| compound | space group | method | result |
|---|---|---|---|
| Ru2WVO8 | Cmmm | SevenNet-l3i5 (machine-learned potential) | unit cell volume (Z = 2) 266.7 Å³; volume per atom 11.11 Å³ |
| Ba2MgAlBO6 | R3m | PBEsol | volume of the conventional unit cell (hexagonal axes) 434.1 Å³; number of atoms in the cell 33; volume per atom 13.15 Å³ |
| MgZn2-type ZrOs2 | - | PBE | conventional cell volume (Z = 4) 203.4 Å³ |
| MgCdZn2Se4 (magnesium cadmium zinc selenide) | Pm | PET-OMAD-S+D3(BJ) (machine-learned potential) | conventional cell volume 191.1 Å³; number of formula units Z 1 |